DFT results

At the r2SCAN+rVV10 level, Ti$_{5}$Fe$_{2}$Ru$_{8}$Sn$_{2}$Si$_{3}$ in I4/mmm shows a total magnetic moment per formula unit of 0.00 μB.
According to r2SCAN+rVV10, CsEuPSe$_{4}$ in P2$_{1}$/m has a total magnetic moment per formula unit of 0.00 μB.
According to HSEsol, fluorite-type chromium dioxide in Fm-3m (remark: another spin order may be lower) has a total magnetic moment per formula unit of 2.00 μB.
According to r²SCAN, K2BaCrAs2 in C2/m has a total magnetic moment per formula unit of 4.00 μB.
According to r²SCAN, ScNbB3 in Cmcm has a total magnetic moment per formula unit of 0.00 μB.
According to r²SCAN, Na$_{3}$AuO$_{3}$ in P4$_{2}$/mnm has a total magnetic moment per formula unit of 0.00 μB.
At the r²SCAN level, Sr3LaMn2O8 in Amm2 shows a total magnetic moment per formula unit of 6.99 μB.
At the HSE level, ZnSnN2 in P-4m2 shows a total magnetic moment per formula unit of 0.00 μB.
According to HSE, BTe in C2/m has a total magnetic moment per formula unit of 0.00 μB.
At the r2SCAN+U level, Cd6MnO8 in Fm-3m shows a total magnetic moment per formula unit of 0.00 μB.
According to optB86b-vdW, LiOH·H$_{2}$O in Cmc2$_{1}$ has a total magnetic moment per formula unit of 0.00 μB.
According to GGA-PBEsol, CrB-type zirconium monosilicide has a total magnetic moment per formula unit of 0.00 μB.
According to r2SCAN+U, AcCoO$_{3}$ in R-3c has a total magnetic moment per formula unit of 2.0 μB.
According to r2SCAN-L, CrAuPd$_{6}$ in P4/mmm (remark: not the ground state) has a total magnetic moment per formula unit of 3.01 μB.
According to HSE, Ca$_{2}$CdP$_{2}$ in Cmc2$_{1}$ has a total magnetic moment per formula unit of 0.00 μB.
According to r2SCAN+rVV10, MnN2S2 in P-3m1 (remark: another spin order may be lower) has a total magnetic moment per formula unit of 3.0 μB.
At the r²SCAN level, Hf$_{2}$FeCo$_{2}$Si in Cmcm (remark: the magnetic order is undecided) shows a total magnetic moment per formula unit of 2.53 μB.
According to optB88-vdW, α-germanium telluride has a total magnetic moment per formula unit of 0.00 μB.
According to r²SCAN, Ba$_{2}$Ti$_{2}$Fe$_{2}$As$_{4}$O in I4/mmm has a total magnetic moment per formula unit of 0.00 μB.
At the r²SCAN level, V9O17 in P-1 shows a total magnetic moment per formula unit of 11.00 μB.
At the r²SCAN level, Th$_{2}$PoTe in P4/mmm shows a total magnetic moment per formula unit of 0.00 μB.
At the r²SCAN level, LaIrAlSi in Cmcm shows a total magnetic moment per formula unit of 0.00 μB.
At the GGA-PBEsol level, tetragonal molybdenum manganese boride (MoMnB2) in I4_1md shows a total magnetic moment per formula unit of 1.86 μB.
At the r²SCAN level, elpasolite Cs$_{2}$NaScF$_{6}$ shows a total magnetic moment per formula unit of 0.00 μB.
At the r²SCAN level, LiNiRuO$_{4}$ in P2$_{1}$ shows a total magnetic moment per formula unit of 0.00 μB.
According to r²SCAN, MnPt$_{5}$Ga$_{4}$ in P4/mmm (remark: another spin order may be lower) has a total magnetic moment per formula unit of 4.30 μB.
According to r²SCAN, NiAl$_{7}$ in Fm-3m has a total magnetic moment per formula unit of 0.00 μB.
At the r²SCAN level, ZrRhZn in Cmcm shows a total magnetic moment per formula unit of 0.00 μB.
At the r²SCAN level, ScFeRu2 in Fm-3m shows a total magnetic moment per formula unit of 0.00 μB.
According to r²SCAN, luzonite Ga$_{3}$AlAs$_{4}$ has a total magnetic moment per formula unit of 0.00 μB.
At the r2SCAN+rVV10 level, rock-salt SrSe in Fm-3m shows a total magnetic moment per formula unit of 0.00 μB.
According to r²SCAN, Ba$_{16}$Re$_{6}$O$_{37}$ in C2/m has a total magnetic moment per formula unit of 0.00 μB.